DFT results

* Sc5Ga4 (C2/m): r2SCAN real permittivity ε′ at 633 nm -2.8, Im(ε) at 633 nm 12